Simulation summary

Mo2N in Pmmn | SevenNet-0 (machine-learned potential) | cell volume: 73.33 Å³ | number of formula units Z: 2 | volume per atom: 12.22 Å³
NaLi2AgI4 in Aem2 | HSE06 hybrid DFT | cell volume V: 1164 Å³ | number of formula units Z: 4
RbO3Cl in P2_1/m | MACE-MPA-0 (machine-learned potential) | volume of the unit cell: 214.7 Å³ | number of atoms in the cell: 10 | volume per atom: 21.47 Å³
ScAgTiSeS3 in C2/m | r2SCAN meta-GGA | volume of the conventional unit cell: 596.1 Å³ | number of atoms in the cell: 28
ScIn3GaN5 in R3m | r²SCAN+rVV10 | unit-cell volume (hexagonal axes): 432.2 Å³ | number of atoms in the cell: 30 | volume per atom: 14.41 Å³
MoAl4 in C2 | r2SCAN meta-GGA | unit cell volume (30 atoms): 454.8 Å³ | volume per atom: 15.16 Å³
Ti3In in P4/mmm | GGA-PBEsol | volume of the unit cell: 70.24 Å³ | number of formula units Z: 1 | volume per atom: 17.56 Å³
Pd2NiSi6 in I4/mmm | GGA-PBE | volume of the conventional unit cell (Z = 2): 276.4 Å³ | volume per atom: 15.36 Å³
BaAuTeF in P4/nmm | PET-MAD-S 1.6+D3(BJ) (machine-learned potential) | volume of the unit cell (Z = 2): 190.3 Å³
Ti2PdAu6 in C2/m | r2SCAN meta-GGA | cell volume (Z = 2): 301.7 Å³ | volume per atom: 16.76 Å³
Mo in Im-3m | PET-OMat-S (machine-learned potential) | unit cell volume (2 atoms): 31.58 Å³
Cu2NbO4F in P2_1/c | r²SCAN+U+rVV10 | cell volume: 373.8 Å³ | number of formula units Z: 4 | volume per atom: 11.68 Å³
CaBe2N2 in Pnma | GGA-PBE | volume of the conventional unit cell (Z = 4): 185.2 Å³
CaTiF6 in Fm-3m | SevenNet-0 (machine-learned potential) | unit cell volume (Z = 4): 577.9 Å³
Ti3FeRu2P3 in Amm2 | r²SCAN+rVV10 | unit cell volume: 237.4 Å³ | number of atoms in the cell: 18
V2AlZn5 in C222 | MACE-MPA-0 (machine-learned potential) | unit cell volume: 232.0 Å³ | number of formula units Z: 2
alpha-AgGaO2 in R-3m | DFT-LDA | unit cell volume (hexagonal axes): 140.5 Å³ | number of formula units Z: 3
Hf5Sc3In in Fmm2 | GGA-PBEsol | unit cell volume (36 atoms): 783.3 Å³
V3S2 in I4/mmm | vdW-DF2 | unit cell volume: 163.7 Å³ | number of atoms in the cell: 10
L12 TiAl3 in Pm-3m | SevenNet-0 (machine-learned potential) | volume of the unit cell (Z = 1): 63.01 Å³
Y4N3 in I4/mmm | GGA-PBEsol | volume of the conventional unit cell (14 atoms): 231.1 Å³
Mg2SnS in R-3m | r2SCAN meta-GGA | unit cell volume (hexagonal axes, Z = 3): 252.1 Å³
In4Sb3Bi in Amm2 | GGA-PBEsol | unit cell volume (16 atoms): 567.2 Å³
Pb4CdTe5 in I4 | r²SCAN+rVV10 | unit cell volume (20 atoms): 658.8 Å³
HfPt2ZnSb2 in I-42d | r2SCAN meta-GGA | volume of the conventional unit cell (Z = 4): 499.2 Å³ | volume per atom: 20.80 Å³
SrRh2B2N in I4/mmm | DFT-LDA | conventional cell volume: 145.3 Å³ | number of atoms in the cell: 12
W2TaSi6 in Fmmm | PET-OMAD-S (machine-learned potential) | volume of the conventional unit cell: 493.2 Å³ | number of formula units Z: 4
Ba2AuZn2 in C2/m | r2SCAN meta-GGA | unit cell volume: 618.8 Å³ | number of formula units Z: 4 | volume per atom: 30.94 Å³
Sr4SbAs3H4 in Cm | SevenNet-0+D3(BJ) (machine-learned potential) (remark: doubtful: it relaxed to a cell whose proportions differ from the given one's by over 8%) | conventional cell volume (24 atoms): 545.8 Å³
Ga5SbN4As2 in P3m1 | r2SCAN meta-GGA | unit cell volume: 184.8 Å³ | number of formula units Z: 1
Tl2H2IBr3 in Fmm2 | rVV10 | unit cell volume (32 atoms): 938.7 Å³
MnGa2Al6 in P-62m | r²SCAN-L | volume of the conventional unit cell: 138.7 Å³ | number of atoms in the cell: 9